Calculated properties

C54 TiGe2 [Fddd]
functional: DFT (r2SCAN)
αa (300 K): 12.4 ×10⁻⁶ K⁻¹
b-axis CTE at room temperature: 14.0 ×10⁻⁶ K⁻¹
lattice thermal expansion coefficient (1/c)(dc/dT) at room temperature: 10.9 ×10⁻⁶ K⁻¹

Cs4SeTe3 [P2/m]
functional: r²SCAN+rVV10
shear modulus of elasticity: 10 GPa
Young's modulus (Y): 24 GPa

Br5ClRb2Re [I4mm]
functional: r²SCAN+rVV10
average Bader charge of Rb: 0.87 e
average Bader charge of Re: 1.54 e
average Bader charge of Br: -0.53 e
average Bader charge of Cl: -0.60 e

Ag5Al6Ga [C2/m]
functional: DFT (r2SCAN)
average Bader charge of Ag: -0.84 e
average Bader charge of Ga: -0.58 e
average Bader charge of Al: 0.79 e

CuSnY [P6_3/mmc]
functional: DFT (r2SCAN)
EFG Vzz (Sn): 3.02 ×10²¹ V/m²
electric field gradient asymmetry η at the tin nucleus: 0.00

linarite (CuH2O6PbS)
functional: r²SCAN+U+rVV10
average Bader charge of Pb: 1.54 e
average Bader charge of Cu: 1.25 e
average Bader charge of H: 0.63 e
average Bader charge of S: 4.05 e
average Bader charge of O: -1.35 e

Cu4ScSe4 [I-42m]
functional: DFT (r2SCAN)
remark: metallic, and in good metals electrons carry most of the heat
Pugh ratio (K/G): 2.30
compressional wave velocity: 4.38 km s⁻¹
sound velocity vT (shear mode): 2.30 km s⁻¹
average sound velocity: 2.57 km s⁻¹
θ_Debye: 280 K
minimum lattice thermal conductivity κ_min: 0.67 W/(m K)

C6H2Br2N2O [P2_12_12_1]
functional: r²SCAN+rVV10
EFG Vzz (O): 19.1 ×10²¹ V/m²
electric field gradient asymmetry η at the oxygen nucleus: 0.25
absolute value of the nuclear quadrupole coupling constant of oxygen: 11.8 MHz
highest-frequency O NQR line: 3.51 MHz

TaZrTi2N4 [Pmm2]
functional: DFT (r2SCAN)
enthalpy of formation: -1.7 eV per atom

CuInMg3 [C2/m]
functional: DFT (r2SCAN)
ħω_p (intraband, unscreened): 6.16 eV
minimum unscreened plasma energy over polarizations: 5.25 eV
first (lowest) plasmon energy: 11.46 eV
−ε1/ε2 at 633 nm: 0.30
fraction of incident sunlight absorbed by an opaque specimen: 26 %
light transmittance τv of a 10 nm layer: 13 %

F2INaO2 [Cmcm], n-type carriers
functional: HSE06 with spin–orbit coupling
Seebeck coefficient S at room temperature and doping concentration 1e+18 cm⁻³: -697 μV/K
Seebeck coefficient S at room temperature and doping concentration 1e+19 cm⁻³: -498 μV/K
Seebeck coefficient S at room temperature and doping concentration 1e+20 cm⁻³: -300 μV/K
Seebeck coefficient S at room temperature and doping concentration 1e+21 cm⁻³: -110 μV/K

C5H6N6S4 [P-1]
functional: r²SCAN+rVV10 shifted to the HSE06 gap
optical absorption edge at 1 μm⁻¹ (direct transitions only): 3.58 eV
calculated excess of the optical onset over the energy gap: 0.15 eV
optical absorption edge at 10 μm⁻¹ (direct transitions only): 4.09 eV
direct optical absorption coefficient α at λ = 589 nm: 0.00 per μm
ideal solar conversion efficiency of a 0.5 micron thick PV cell without phonon-assisted absorption: 0.9 %